Simulation summary

At the r²SCAN+U level, orthorhombic copper manganese vanadium oxide CuMnVO4 (Cmcm) shows a unit cell volume of 323.7 Å³ and a number of atoms in the cell of 28. At the rVV10 level, GeBi2Te4 (R-3m) shows a unit cell volume (hexagonal axes, Z = 3) of 712.3 Å³. At the r²SCAN+rVV10 level, ScInCl4 (Pbcn) shows a unit cell volume (Z = 4) of 739.2 Å³ and a volume per atom of 30.80 Å³. According to hybrid DFT (HSE06), SiGe4C (P3m1) has a unit cell volume (Z = 1) of 112.1 Å³ and a volume per atom of 18.69 Å³. According to r²SCAN+rVV10, rhombohedral Nb7S12F (R3) has a unit cell volume (hexagonal axes, Z = 6) of 2240 Å³. At the DFT (r2SCAN) level, rhombohedral lanthanum uranium oxide La6UO12 (R-3) shows a unit cell volume (hexagonal axes, 57 atoms) of 950.2 Å³ and a volume per atom of 16.67 Å³. According to AM05, rhombohedral barium gold arsenide Ba2AuAs (R-3m) has a unit cell volume (hexagonal axes) of 443.1 Å³ and a number of atoms in the cell of 12. At the r²SCAN+rVV10 level, NiRh2Sb3 (P-6m2) shows a unit cell volume of 219.5 Å³ and a number of atoms in the cell of 12. At the r²SCAN+SOC level, Li2HgSiS2Se2 (Fmm2) shows a unit cell volume of 711.0 Å³ and a number of atoms in the cell of 32. According to DFT-PBE, Mg3UN4 (I4/mmm) has a unit cell volume (Z = 2) of 185.9 Å³. At the DFT (r2SCAN) level, tetragonal Zr-W-Rh compound ZrWRh6 (P4/mmm) shows a unit cell volume of 116.7 Å³ and a number of formula units Z of 1. According to DFT (r2SCAN), LaRhC2 (P41) has a unit cell volume (Z = 4) of 242.9 Å³. According to DFT (r2SCAN), cubic lithium cobalt hydride LiCoH3 (Pm-3m) has a unit cell volume of 33.45 Å³ and a number of atoms in the cell of 5. According to DFT (LDA), monoclinic strontium hafnium hydride SrHfH6 (C2/m) has a unit cell volume (16 atoms) of 131.1 Å³. According to DFT (r2SCAN), Y3NbRu4 (P4/mmm) has a unit cell volume of 148.1 Å³ and a number of formula units Z of 1. At the MACE-MPA-0 (machine-learned potential) level, monoclinic calcium ruthenium oxide Ca3RuO6 (C2/m) shows a unit cell volume of 268.1 Å³, a number of atoms in the cell of 20 and a volume per atom of 13.41 Å³.